Computed values

N12 gives tetragonal Cd1 Cs2 F6 Li1 [I4/mmm] a conventional cell volume of 325.7 Å³ and a number of formula units Z of 2.

HSE06 hybrid DFT predicts that orthorhombic K2 Pd1 S2 [Cmc2<sub>1</sub>] has a conventional cell volume of 501.8 Å³ and a number of atoms in the cell of 20.

PET-OMat-S (machine-learned potential) predicts that tetragonal Al3 Rh4 W1 [P4/mmm] has a conventional cell volume of 110.5 Å³, a number of atoms in the cell of 8 and a volume per atom of 13.81 Å³.

HSEsol predicts that tetragonal As4 Ga3 Li1 Zn1 [P-42m] has a conventional cell volume (Z = 1) of 184.4 Å³.

r2SCAN meta-GGA predicts that monoclinic Ga8 Sr3 Zn3 [C2/m] has a conventional cell volume of 578.2 Å³ and a number of formula units Z of 2.

HSE06 hybrid DFT gives Sr2TlGa3P4 [Cm] a conventional cell volume (20 atoms) of 473.0 Å³.

r2SCAN meta-GGA predicts that trigonal Co9 Fe1 Pd2 [P3m1] has a conventional cell volume of 139.8 Å³ and a number of atoms in the cell of 12.

r²SCAN+rVV10 predicts that Cs2KCuF6 [Fm-3m] has a conventional cell volume (Z = 4) of 698.4 Å³.